Simulation summary

According to PBEsol+U+SOC, orthorhombic Ga$_{4}$Cu$_{2}$EuBa [#38] (remark: another spin order may be lower) has a magnetic moment of 7.12 μB per formula unit.
At the r²SCAN+D4 level, orthorhombic HgLaSb [#63] shows a magnetic moment per formula unit of 0.00 μB.
According to r2SCAN, TaNbC2 [I41/amd] has a magnetic moment of 0.00 μB/formula unit.
According to PBE, hexagonal Co$_{3}$Ti$_{3}$Si$_{2}$Ge [#174] has a net moment per formula unit of 0.42 μB.
At the TM level, FeF2 [I4/mmm] shows a total spin moment per formula unit of 0.00 μB.
According to r²SCAN+U, K3TiF6 [P21/c] (remark: the magnetic order is undecided) has a total spin moment of 1.0 μB per formula unit.
According to PBEsol, CaCu5-type LaCo5 [P6/mmm] has a total magnetic moment per formula unit of 7.10 μB.
According to r²SCANh, Ca7MgNb16O32 [Cm] has a magnetic moment of 0.00 μB/formula unit.
At the HSE06 level, L12 Pt$_{3}$Co shows a net moment per formula unit of 3.24 μB.
At the r2SCAN level, Cu14Sc14O37 [P1] shows a magnetic moment per formula unit of 0.01 μB.
At the r²SCAN+rVV10 level, orthorhombic K$_{5}$RbS$_{3}$ [#44] shows a net magnetic moment of 0.00 μB/formula unit.
According to r2SCAN, tetragonal VO(PO$_{4}$) (vanadyl phosphate) [#85] has a net magnetic moment of 0.00 μB per formula unit.
According to r²SCAN+rVV10, monoclinic Bi$_{2}$Sr$_{2}$O$_{2}$Se$_{3}$ [#12] has a magnetic moment of 0.00 μB per formula unit.
At the vdW-DF-cx level, monoclinic K$_{4}$OBr$_{2}$ [#12] shows a magnetic moment of 0.00 μB/formula unit.
At the HSE06 level, tetragonal CuFeAg$_{2}$P$_{2}$O$_{8}$ [#81] (remark: doubtful: it relaxed to a cell whose proportions differ from the given one's by over 8%; another spin order may be lower) shows a total magnetic moment per formula unit of 5.00 μB.
According to r2SCAN, orthorhombic AuTa$_{2}$ [#67] has a magnetic moment of 0.00 μB/formula unit.
According to r2SCAN, cubic YBa$_{7}$F$_{17}$ [#216] has a total spin moment of 0.00 μB per formula unit.
At the r2SCAN level, rhombohedral Al$_{5}$Ag$_{12}$Ca$_{2}$ [#166] shows a total spin moment of 0.00 μB/formula unit.
According to r²SCAN+U, triclinic NiCr$_{2}$O$_{7}$ (nickel dichromate) [#2] (remark: the magnetic order is undecided) has a total magnetic moment per formula unit of 0.00 μB.
According to SCAN, tetragonal SrMnO$_{3}$ (strontium manganite) [#140] has a net magnetic moment of 0.00 μB per formula unit.
According to r2SCAN, tetragonal BiNi$_{2}$Tb$_{5}$ [#140] (remark: 4f moments left out) has a net magnetic moment of 0.00 μB per formula unit.
According to r2SCAN, cubic sodium borohydride [#216] has a total spin moment of 0.00 μB/formula unit.
According to PBEsol, cubic MnTe$_{2}$ (manganese ditelluride) [#205] (remark: other calculations of this phase find no net moment) has a net moment of 1.08 μB/formula unit.
At the r2SCAN level, orthorhombic VZr$_{2}$N$_{3}$ [#71] (remark: other calculations of this phase find no net moment) shows a net magnetic moment of 1.99 μB per formula unit.
According to PBEsol, cubic Re$_{2}$CsO$_{6}$ [#227] (remark: another spin order may be lower) has a magnetic moment per formula unit of 2.01 μB.
At the LAK level, tetragonal Al$_{2}$CoPt [#123] shows a total magnetic moment per formula unit of 0.96 μB.
According to HSE06+D3, hexagonal Cs$_{2}$S (cesium sulfide) [#194] has a total magnetic moment of 0.00 μB per formula unit.
At the PBE level, hexagonal AuYGe [#186] shows a total magnetic moment per formula unit of 0.00 μB.
At the r²SCAN+U level, hexagonal FeF$_{3}$ (iron(III) fluoride) [#176] shows a total magnetic moment of 1.67 μB per formula unit.
At the r²SCAN+rVV10 level, orthorhombic Mn$_{3}$MoAs$_{3}$ [#63] shows a total spin moment of 0.00 μB per formula unit.
At the r²SCAN+rVV10 level, monoclinic In$_{15}$WSb$_{8}$P$_{8}$ [#5] shows a net magnetic moment of 0.00 μB per formula unit.
According to LDA, Nb3VS6Se2 [P3m1] (remark: another spin order may be lower) has a net magnetic moment of 0.84 μB per formula unit.